compound	space group	system	method	remark	result
chalcopyrite silver thiogallate	I-42d	holes	PBEsol on HSE06 bands + spin-orbit coupling	The power factor isn't converged with the carriers' mesh of wavevectors	m*_DOS (all valleys, 300 K) 1.1 m₀; effective DOS N_eff (T = 300 K) 2.8 ×10¹⁹ per cm³; S (model, 1e18 cm⁻³, 300 K) 470 μV K⁻¹; PF_max (model, 300 K) 6.0 μW/(cm K²); optical dielectric constant 6.00; low-frequency dielectric constant ε(0) 9.0
C14H6K2O18Tb2	P-1	-	r2SCAN+rVV10	-	second-order elastic constant C11 89.3 GPa; second-order elastic constant C12 26.3 GPa; second-order elastic constant C13 17.8 GPa; second-order elastic constant C22 57.3 GPa; second-order elastic constant C23 18.9 GPa; second-order elastic constant C33 76.2 GPa
PtRhF6	C2	-	r2SCAN meta-GGA	-	max. atomic-sphere spin moment m_s 0.51 μB
CsGaSbH	P3m1	-	HSE06 hybrid DFT	-	calculated energy gap 1.4 eV